- triclinic NiBrCl₂ in P1̄: r²SCAN+U+rVV10 intralayer electron effective mass 0.66 m₀, electron effective mass mn* (density of states) 2.4 m₀, effective density of states in the conduction band at 300 K 9.6e+19 cm⁻³, separation between the lowest conduction band and the next one of the same spin 0.75 eV, energy separation to the opposite-spin conduction band minimum 0.01 eV, hole effective mass 3.2 m₀
- CdMn2Br6 in C2/m: r²SCAN+U+rVV10 intralayer electron effective mass 0.40 m₀, electron effective mass mn* (density of states) 0.41 m₀, effective density of states in the conduction band at 300 K 6.5e+18 cm⁻³, separation between the lowest conduction band and the next one of the same spin 0.25 eV, hole effective mass 1.9 m₀, in-plane effective mass of holes 1.3 m₀
- BiMnIn2S6 in P21/m: r²SCAN+rVV10 intralayer electron effective mass 1.4 m₀, electron effective mass mn* (density of states) 3.7 m₀, effective density of states in the conduction band at 300 K 1.8e+20 cm⁻³, separation between the lowest conduction band and the next one of the same spin 0.11 eV, hole effective mass 4.5 m₀, in-plane effective mass of holes 3.5 m₀
- monoclinic CrIrI₆ in C2: r²SCAN+U+rVV10 intralayer electron effective mass 3.5 m₀, electron effective mass mn* (density of states) 4.3 m₀, effective density of states in the conduction band at 300 K 2.3e+20 cm⁻³, separation between the lowest conduction band and the next one of the same spin 0.03 eV, energy separation to the opposite-spin conduction band minimum 0.71 eV, hole effective mass 2.2 m₀
- CaAu2SiTe4 in I222: r²SCAN+rVV10 intralayer electron effective mass 0.37 m₀, electron effective mass mn* (density of states) 0.37 m₀, effective density of states in the conduction band at 300 K 5.6e+18 cm⁻³, energy of the next conduction band above the lowest one 1.30 eV, hole effective mass 0.66 m₀, in-plane effective mass of holes 0.79 m₀
- orthorhombic GaTeCl in Pnnm: r²SCAN+rVV10 intralayer electron effective mass 0.33 m₀, electron effective mass mn* (density of states) 1.4 m₀, effective density of states in the conduction band at 300 K 4.3e+19 cm⁻³, energy of the next conduction band above the lowest one 0.00 eV, hole effective mass 0.47 m₀, in-plane effective mass of holes 0.33 m₀
- monoclinic Pu₂NI₃ in C2/m: r²SCAN+rVV10 intralayer electron effective mass 8.1 m₀, electron effective mass mn* (density of states) 7.8 m₀, effective density of states in the conduction band at 300 K 5.5e+20 cm⁻³, separation between the lowest conduction band and the next one of the same spin 0.04 eV, energy separation to the opposite-spin conduction band minimum 0.44 eV, hole effective mass 29 m₀
- orthorhombic VS₂ in Fmm2: r²SCAN+rVV10 intralayer electron effective mass 1.2 m₀, electron effective mass mn* (density of states) 7.4 m₀, effective density of states in the conduction band at 300 K 5.1e+20 cm⁻³, separation between the lowest conduction band and the next one of the same spin 0.60 eV, hole effective mass 1.2 m₀, in-plane effective mass of holes 1.7 m₀
- monoclinic BiAlSe in P2₁/m: r²SCAN+rVV10 intralayer electron effective mass 0.48 m₀, electron effective mass mn* (density of states) 1.5 m₀, effective density of states in the conduction band at 300 K 4.7e+19 cm⁻³, energy of the next conduction band above the lowest one 0.99 eV, hole effective mass 0.21 m₀, in-plane effective mass of holes 0.14 m₀
- monoclinic Bi₂AlTe₂BrCl₄ in C2/c: r²SCAN+rVV10 intralayer electron effective mass 0.16 m₀, electron effective mass mn* (density of states) 0.75 m₀, effective density of states in the conduction band at 300 K 1.6e+19 cm⁻³, energy of the next conduction band above the lowest one 0.46 eV, hole effective mass 0.97 m₀, in-plane effective mass of holes 0.65 m₀
- monoclinic FePdCl₆ in C2/c: r²SCAN+U+rVV10 intralayer electron effective mass 11 m₀, electron effective mass mn* (density of states) 11 m₀, effective density of states in the conduction band at 300 K 9.1e+20 cm⁻³, separation between the lowest conduction band and the next one of the same spin 0.00 eV, hole effective mass 23 m₀, in-plane effective mass of holes 24 m₀
- monoclinic Tl₂H₂Se in C2/m: r²SCAN+rVV10 intralayer electron effective mass 0.29 m₀, electron effective mass mn* (density of states) 0.45 m₀, effective density of states in the conduction band at 300 K 7.5e+18 cm⁻³, energy of the next conduction band above the lowest one 1.43 eV, hole effective mass 1.6 m₀, in-plane effective mass of holes 1.9 m₀
- triclinic KHSe₃ in P1̄: r²SCAN+rVV10 intralayer electron effective mass 0.42 m₀, electron effective mass mn* (density of states) 1.5 m₀, effective density of states in the conduction band at 300 K 4.5e+19 cm⁻³, energy of the next conduction band above the lowest one 0.96 eV, hole effective mass 2.2 m₀, in-plane effective mass of holes 2.9 m₀
- monoclinic FeZrBr₆ in C2/c: r²SCAN+U+rVV10 intralayer electron effective mass 4.0 m₀, electron effective mass mn* (density of states) 12 m₀, effective density of states in the conduction band at 300 K 1e+21 cm⁻³, separation between the lowest conduction band and the next one of the same spin 0.00 eV, hole effective mass 9.6 m₀, in-plane effective mass of holes 7.1 m₀
- monoclinic Ag₂PdBr₈ in C2/m: r²SCAN+rVV10 intralayer electron effective mass 1.3 m₀, electron effective mass mn* (density of states) 3.1 m₀, effective density of states in the conduction band at 300 K 1.4e+20 cm⁻³, energy of the next conduction band above the lowest one 0.23 eV, hole effective mass 2.9 m₀, in-plane effective mass of holes 3.3 m₀
- orthorhombic OsOBrCl in Imm2: r²SCAN+rVV10 intralayer electron effective mass 0.22 m₀, electron effective mass mn* (density of states) 3.6 m₀, effective density of states in the conduction band at 300 K 1.7e+20 cm⁻³, separation between the lowest conduction band and the next one of the same spin 0.00 eV, hole effective mass 0.45 m₀, in-plane effective mass of holes 0.30 m₀
- triclinic CuS₆Br₂ in P1̄: r²SCAN+rVV10 intralayer electron effective mass 12 m₀, electron effective mass mn* (density of states) 9.9 m₀, effective density of states in the conduction band at 300 K 7.8e+20 cm⁻³, separation between the lowest conduction band and the next one of the same spin 1.50 eV, hole effective mass 3.6 m₀, in-plane effective mass of holes 2.9 m₀
- ZnTeI in C2/m: r²SCAN+rVV10 intralayer electron effective mass 0.55 m₀, electron effective mass mn* (density of states) 0.73 m₀, effective density of states in the conduction band at 300 K 1.6e+19 cm⁻³, energy of the next conduction band above the lowest one 1.03 eV, hole effective mass 0.50 m₀, in-plane effective mass of holes 0.37 m₀
- monoclinic Mn(H₂PO₄)₂·2H₂O in P2₁/c: r²SCAN+U+rVV10 intralayer electron effective mass 0.50 m₀, electron effective mass mn* (density of states) 0.50 m₀, effective density of states in the conduction band at 300 K 8.8e+18 cm⁻³, separation between the lowest conduction band and the next one of the same spin 0.88 eV, hole effective mass 25 m₀, in-plane effective mass of holes 37 m₀
- monoclinic CaSbCl₆ in C2/m: r²SCAN+rVV10 intralayer electron effective mass 6.0 m₀, electron effective mass mn* (density of states) 9.3 m₀, effective density of states in the conduction band at 300 K 7.1e+20 cm⁻³, separation between the lowest conduction band and the next one of the same spin 3.45 eV, hole effective mass 6.3 m₀, in-plane effective mass of holes 6.2 m₀
- AgOsCl5 in C2/c: r²SCAN+rVV10 intralayer electron effective mass 11 m₀, electron effective mass mn* (density of states) 15 m₀, effective density of states in the conduction band at 300 K 1.4e+21 cm⁻³, separation between the lowest conduction band and the next one of the same spin 0.00 eV, hole effective mass 6.5 m₀, in-plane effective mass of holes 5.2 m₀
- triclinic C₄H₈Li₂O₈ in P1̄: r²SCAN+rVV10 intralayer electron effective mass 6.6 m₀, electron effective mass mn* (density of states) 5.9 m₀, effective density of states in the conduction band at 300 K 3.6e+20 cm⁻³, energy of the next conduction band above the lowest one 0.23 eV, hole effective mass 3.4 m₀, in-plane effective mass of holes 4.1 m₀
- monoclinic GeSb in C2/m: r²SCAN+rVV10 intralayer electron effective mass 0.33 m₀, electron effective mass mn* (density of states) 0.64 m₀, effective density of states in the conduction band at 300 K 1.3e+19 cm⁻³, energy of the next conduction band above the lowest one 0.19 eV, hole effective mass 0.23 m₀, in-plane effective mass of holes 0.20 m₀